{"compound": "AgInTe2", "space_group": "I-42d", "system": "temperature: 900, bands: hse06, carriers: holes, doping: 19", "method": "phonons at Γ and the response to a field (r²SCAN+rVV10)", "AMSET input static dielectric constant ε0": 12.1, "effective polar optical phonon energy [meV]": 20}
{"compound": "monoclinic PS2", "space_group": "P2_1", "method": "phonons at Γ and the response to a field (r²SCAN+rVV10)", "AMSET input static dielectric constant ε0": 7.3, "effective polar optical phonon energy [meV]": 26}
{"compound": "monoclinic MgTe9", "space_group": "C2", "system": "temperature: 600, bands: hse06, carriers: holes, doping: 19", "method": "phonons at Γ and the response to a field (r²SCAN+rVV10)", "AMSET input static dielectric constant ε0": 35.4, "effective polar optical phonon energy [meV]": 12}
{"compound": "BaMgHgSb2", "space_group": "Pnma", "system": "temperature: 600, bands: hse06, carriers: electrons, doping: 19", "method": "phonons at Γ and the response to a field (r²SCAN+rVV10)", "AMSET input static dielectric constant ε0": 30.1, "effective polar optical phonon energy [meV]": 11}
{"compound": "α-GeSe", "space_group": "Pnma", "system": "temperature: 300, carriers: holes, doping: 19", "method": "phonons at Γ and the response to a field (r²SCAN+rVV10)", "AMSET input static dielectric constant ε0": 19.1, "effective polar optical phonon energy [meV]": 26}
{"compound": "tetragonal BeZnSi2P4", "space_group": "I-4", "system": "temperature: 600, bands: hse06, carriers: holes, doping: 19", "method": "phonons at Γ and the response to a field (r²SCAN)", "AMSET input static dielectric constant ε0": 10.6, "effective polar optical phonon energy [meV]": 58}
{"compound": "monoclinic Li3Zr3TiNi4In3Pb", "space_group": "Cm", "system": "temperature: 300, bands: hse06, carriers: electrons, doping: 19", "method": "phonons at Γ and the response to a field (r²SCAN)", "AMSET input static dielectric constant ε0": 32.5, "effective polar optical phonon energy [meV]": 28}
{"compound": "CuBeGaSe3", "space_group": "I-42d", "system": "temperature: 600, bands: hse06, carriers: electrons, doping: 19", "method": "phonons at Γ and the response to a field (r²SCAN+rVV10)", "AMSET input static dielectric constant ε0": 9.8, "effective polar optical phonon energy [meV]": 38}